Computed values

Compound & Symmetry & Method & V$_{zz}$ at the Ru nucleus [×10²¹ V/m²] & η$_{Q}$(Ru) & Magnitude of C$_{Q}$(Ru) [MHz] & Highest Ru NQR frequency [MHz] \\
\hline
OsRuP$_{4}$ & No. 10 & r²SCAN & 17.9 & 0.80 & 199 & 54.3 \\